Calculated properties

tetragonal SiTa₇ (I4/mmm) was studied in r2SCAN, where its unit cell volume (Z = 2) equals 280.8 Å³.
tetragonal BaMo₂O₈Sr (I-4m2) was studied in PBEsol, where its unit cell volume (24 atoms) equals 424.5 Å³.
La2RhZn (Amm2) was studied in r2SCAN, where its unit cell volume equals 205.3 Å³, its number of atoms in the cell equals 8 and its volume per atom equals 25.66 Å³.
NbIO4F2 (P1) was studied in SevenNet-0+D3(BJ) (machine-learned potential), where its unit cell volume equals 120.7 Å³ and its number of formula units Z equals 1.
Within PBEsol, tetragonal FeNi (P4/nmm) is found to have a unit cell volume of 42.86 Å³ and a number of formula units Z of 2.
Within r2SCAN, CaY3Ag2 (Pmc21) is found to have a unit cell volume of 334.2 Å³ and a number of formula units Z of 2.
Within r2SCAN, trigonal Ag₃KS₂ (P-3m1) is found to have a unit cell volume of 164.6 Å³ and a number of formula units Z of 1.
tetragonal Au₂InSn (P4/mmm) was studied in HSE12s, where its unit cell volume (4 atoms) equals 85.21 Å³ and its volume per atom equals 21.30 Å³.
Within r2SCAN, tetragonal BaNi₂Si₂ (P4/nmm) is found to have a unit cell volume of 192.0 Å³, a number of atoms in the cell of 10 and a volume per atom of 19.20 Å³.
orthorhombic Cs₂GeMgTe₄ (Fddd) was studied in r2SCAN+rVV10, where its unit cell volume equals 2586 Å³, its number of formula units Z equals 8 and its volume per atom equals 40.41 Å³.
cubic CdMg (Pm-3m) was studied in r2SCAN+rVV10, where its unit cell volume equals 41.11 Å³ and its number of formula units Z equals 1.
rhombohedral AgCl₃Sn (R-3) was studied in AM05, where its unit cell volume (hexagonal axes) equals 817.9 Å³ and its number of formula units Z equals 6.
rhombohedral Al₂BaO₆Sn (R32) was studied in PBEsol, where its unit cell volume (hexagonal axes, 30 atoms) equals 329.3 Å³.
Within r2SCAN, Ni6Mn5Fe (C2/m) (remark: doubtful: it relaxed to a cell whose proportions differ from the given one's by over 8%) is found to have a unit cell volume (Z = 2) of 297.1 Å³.
Within PET-MAD-S 1.6+D3(BJ) (machine-learned potential), CuPt-ordered InAlP2 (R3m) is found to have a unit cell volume (hexagonal axes) of 272.5 Å³ and a number of atoms in the cell of 12.
Ga6AlP6As (R3m) was studied in r2SCAN, where its unit cell volume (hexagonal axes, Z = 3) equals 865.7 Å³.
trigonal Cd₂CuPt₃ (P-3m1) was studied in PBEsol, where its unit cell volume (6 atoms) equals 93.47 Å³.
Within r2SCAN+rVV10, monoclinic In₃₆RuSe₁₈Te₁₇ (Cm) is found to have a unit cell volume (Z = 2) of 4576 Å³.
Er2GeO5 (P21/c) was studied in r2SCAN, where its unit cell volume (32 atoms) equals 417.6 Å³.
RuRh4Pt7 (P-3m1) was studied in r2SCAN, where its unit cell volume (12 atoms) equals 175.7 Å³ and its volume per atom equals 14.64 Å³.
Within r2SCAN+rVV10, hexagonal BiLaNi (P6₃/mmc) is found to have a unit cell volume of 147.8 Å³ and a number of formula units Z of 2.
CeSeH (P63/mmc) was studied in MACE-MPA-0 (machine-learned potential), where its unit cell volume (Z = 2) equals 110.3 Å³.
Within PBEsol, ZrNbGe (I4/mmm) is found to have a unit cell volume (12 atoms) of 217.1 Å³ and a volume per atom of 18.09 Å³.
Within CHGNet 0.3.0 (machine-learned potential), tetragonal Br₅Cs₂MoO (I4mm) is found to have a unit cell volume of 667.2 Å³ and a number of formula units Z of 2.